Calculated properties

According to r²SCAN, AlO (aluminum monoxide) [I4/mmm] has a conventional cell volume (Z = 4) of 101.8 Å³.
According to GGA-PBEsol, CuCrSnS4 [Imma] has a conventional cell volume of 512.7 Å³, a number of atoms in the cell of 28 and a volume per atom of 18.31 Å³.
According to r²SCAN, ScHf2Co3 [P4/mmm] has a conventional cell volume (Z = 1) of 94.86 Å³ and a volume per atom of 15.81 Å³.
According to GGA-PBEsol, gamma′-TaCo3 has a conventional cell volume of 46.17 Å³ and a number of atoms in the cell of 4.
According to r²SCAN, Ba3Mg2Au4 [C2/m] has a conventional cell volume of 526.9 Å³ and a number of atoms in the cell of 18.
According to MACE-MPA-0 (machine-learned potential), Ba2Cu3BiO6 [P4/mmm] has a conventional cell volume of 191.1 Å³, a number of formula units Z of 1 and a volume per atom of 15.93 Å³.
According to r2SCAN+rVV10, C14H15N5O [P-1] has a conventional cell volume of 607.6 Å³ and a number of formula units Z of 2.
According to EAM (force field), CoCu2Al [R3m] has a conventional cell volume (hexagonal axes) of 153.5 Å³, a number of atoms in the cell of 12 and a volume per atom of 12.79 Å³.
According to r²SCAN, Cu2SnTe3 [Imm2] has a conventional cell volume of 344.4 Å³ and a number of atoms in the cell of 12.
At the PET-OMAD-S (machine-learned potential) level, Sc2Pt8GaSb [R3m] shows a conventional cell volume (hexagonal axes, Z = 3) of 625.9 Å³.
According to SevenNet-0 (machine-learned potential), MgSnO3 (magnesium metastannate) [I4/mcm] has a conventional cell volume of 244.2 Å³ and a number of formula units Z of 4.
At the HSEsol level, Cd12Ge17B8O58 [P-4] shows a conventional cell volume of 1030 Å³ and a number of formula units Z of 1.